Co₂FeSi [P4₂/mmc] by DFT (LDA) (remark: doubtful: it includes the strain energy of another functional's geometry) → energy relative to the ordered Fm3̄m structure 51.19 meV/atom